With r²SCAN, we obtain for O$_{12}$PbTl$_4$U$_3$ (Im$\bar{3}$m) a field gradient Vzz (Tl) of 5.46 ×10²¹ V/m², a field gradient's asymmetry (Tl) of 0.00, a field gradient Vzz (Pb) of 0.00 ×10²¹ V/m², a field gradient Vzz (U) of 34.7 ×10²¹ V/m² and a field gradient's asymmetry (U) of 0.00.
Calculations on Br$_2$I$_2$K$_2$Zn (Ama2) with r2SCAN+rVV10 yield a field gradient Vzz (Zn) of 0.197 ×10²¹ V/m², a field gradient's asymmetry (Zn) of 0.53, a quadrupole coupling size (Zn) of 0.581 MHz, a highest NQR line (Zn) of 0.166 MHz, a field gradient Vzz (I) of 30.9 ×10²¹ V/m² and a field gradient's asymmetry (I) of 0.15.